Simulation summary

At the DFT-r2SCAN level, La3Ca2Ge5 in Cmcm, orthorhombic shows an energy above the convex hull of competing phases of 41 meV atom⁻¹ and a total density of states (TDOS) at EF of 0.54 per eV per atom.
At the DFT-r2SCAN level, AuNi2 in P-3, trigonal shows an energy above the convex hull of competing phases of 24 meV atom⁻¹.
At the r2SCAN+rVV10 level, ordered GeTe0.75S0.25 in P2/c, monoclinic (remark: with spin-orbit coupling) shows an energy above the convex hull of competing phases of 81 meV atom⁻¹.
At the r2SCAN+rVV10 level, Sc3SiB5 in P-62m, hexagonal shows an energy above the convex hull of competing phases of 24 meV atom⁻¹ and a total density of states (TDOS) at EF of 0.26 per eV per atom.
At the r2SCAN+rVV10 level, ScOBr in Pnma, orthorhombic shows an energy above the convex hull of competing phases of 80 meV atom⁻¹.
According to DFT-r2SCAN, AlGaBeO4 in Pnma, orthorhombic has an energy above the convex hull of competing phases of 41 meV atom⁻¹ and a cohesive energy per atom of 5.84 eV atom⁻¹.
At the DFT-r2SCAN level, SiSeS in I4_1/a, tetragonal shows an energy above the convex hull of competing phases of 26 meV atom⁻¹.
According to r2SCAN+rVV10, Ga3FeO6 in P-6m2, hexagonal has an energy above the convex hull of competing phases of 101 meV atom⁻¹.